{"formula": "CaRhGeSi2", "sg": "I4mm, tetragonal", "xc": "HSEsol", "conventional cell volume (10 atoms) [Å³]": 173.0, "volume per atom [Å³]": 17.30}